Calculated properties

Task: estimate the SevenNet-l3i5 (machine-learned potential) result for tetragonal FeIr$_{2}$Ni in I-4m2.
Answer: unit cell volume 101.7 Å³, number of atoms in the cell 8 and volume per atom 12.71 Å³

Task: estimate the r2SCAN result for Ag2VO4 in R-3m.
Answer: unit cell volume (hexagonal axes, Z = 6) 539.7 Å³

Q: What does r2SCAN give for Nb2NiCu in P4/mmm?
A: The unit cell volume (4 atoms) is 57.52 Å³.

Task: estimate the revPBE result for cubic AlScO$_{3}$ in Pm-3m.
Answer: unit cell volume 49.31 Å³ and number of atoms in the cell 5

Task: estimate the HSE06 result for monoclinic Ni$_{4}$AgPdSn$_{8}$ in C2/m.
Answer: unit cell volume (Z = 2) 541.0 Å³

Q: What does vdW-DF3-opt2 give for tetragonal TiCrN in P4/nmm?
A: The unit cell volume is 61.51 Å³ and the number of formula units Z is 2.

Task: estimate the r2SCAN result for tetragonal Na$_{2}$CdSnTe$_{4}$ in I-42m.
Answer: unit cell volume (16 atoms) 507.0 Å³

Q: What does r2SCAN give for monoclinic LaPO$_{4}$?
A: The unit cell volume (24 atoms) is 308.6 Å³ and the volume per atom is 12.86 Å³.

Q: What does PBEsol give for tetragonal LuSF in P4/nmm?
A: The unit cell volume (Z = 2) is 89.74 Å³.

Task: estimate the HSE06 result for monoclinic SnSi$_{2}$Ge$_{2}$ in Cm.
Answer: unit cell volume 475.8 Å³ and number of formula units Z 4

Task: estimate the PBEsol result for Y2SeO6 in I-42m.
Answer: unit cell volume 238.7 Å³ and number of formula units Z 2

Q: What does r2SCAN give for InHf3N2 in P63/mmc?
A: The unit cell volume is 179.8 Å³ and the number of atoms in the cell is 12.

Task: estimate the r2SCAN+U result for orthorhombic LiMg$_{2}$Fe$_{3}$O$_{4}$(BO$_{3}$)$_{2}$ in Pbam.
Answer: unit cell volume 340.9 Å³, number of formula units Z 2 and volume per atom 9.470 Å³

Q: What does LDA give for hexagonal Zr$_{4}$InO$_{2}$S in P-6m2?
A: The unit cell volume is 121.9 Å³ and the number of formula units Z is 1.

Q: What does PBEsol give for cubic Hf$_{3}$Ge in Pm-3m?
A: The unit cell volume (Z = 1) is 76.81 Å³.

Q: What does r2SCAN+rVV10 give for monoclinic KVCl$_{6}$ in C2/c?
A: The unit cell volume is 763.8 Å³ and the number of formula units Z is 4.

Q: What does r2SCAN give for orthorhombic K$_{5}$Na$_{5}$Tl$_{2}$O$_{8}$ in Pmc2$_{1}$?
A: The unit cell volume is 693.2 Å³, the number of formula units Z is 2 and the volume per atom is 17.33 Å³.

Task: estimate the PET-OMat-S (machine-learned potential) result for HfCuGe in P63/mmc.
Answer: unit cell volume (6 atoms) 97.34 Å³

Task: estimate the r2SCAN result for BaSr3Pd2Ag6Ga8 in Fmm2.
Answer: unit cell volume 1744 Å³ and number of atoms in the cell 80

Task: estimate the r2SCAN+rVV10 result for tetragonal TaW$_{4}$Ir$_{5}$ in P4/mmm.
Answer: unit cell volume 149.4 Å³ and number of atoms in the cell 10

Q: What does PET-OMat-S (machine-learned potential) give for orthorhombic NiAuSn$_{8}$ in C222?
A: The unit cell volume is 499.7 Å³ and the number of atoms in the cell is 20.

Q: What does PET-OMat-S (machine-learned potential) give for trigonal Au$_{2}$CuIn$_{3}$Sn$_{6}$ in P3m1?
A: The unit cell volume (12 atoms) is 312.0 Å³.

Task: estimate the r2SCAN result for orthorhombic ErNiSi in Pnma.
Answer: unit cell volume (12 atoms) 197.0 Å³ and volume per atom 16.42 Å³

Q: What does PBEsol give for AlIn3Ga2As6 in P1?
A: The unit cell volume is 304.0 Å³ and the number of atoms in the cell is 12.

Q: What does HSE06 give for TaNb5Co2 in I4/mmm?
A: The unit cell volume is 254.7 Å³ and the number of formula units Z is 2.

Q: What does vdW-DF3-opt1 give for coesite (SiO$_{2}$) in C2/c?
A: The unit cell volume (Z = 16) is 553.0 Å³.

Task: estimate the SevenNet-0 (machine-learned potential) result for ramsdellite TiO$_{2}$ in Pnma.
Answer: unit cell volume 141.6 Å³ and number of formula units Z 4

Q: What does r2SCAN give for tetragonal ZrRh$_{2}$Cu in P4/mmm?
A: The unit cell volume is 59.00 Å³ and the number of formula units Z is 1.

Task: estimate the LDA result for monoclinic HfTi$_{2}$VO$_{8}$ in P2.
Answer: unit cell volume 138.1 Å³ and number of atoms in the cell 12

Task: estimate the r2SCAN result for α-GeTe in R3m.
Answer: unit cell volume (hexagonal axes, 6 atoms) 166.0 Å³

Q: What does RPBE give for rhombohedral Mg$_{4}$TeSe$_{3}$ in R3m?
A: The unit cell volume (hexagonal axes) is 725.7 Å³, the number of formula units Z is 3 and the volume per atom is 30.24 Å³.

Task: estimate the r2SCAN result for Fe2V2O7 in C2/m.
Answer: unit cell volume (22 atoms) 261.6 Å³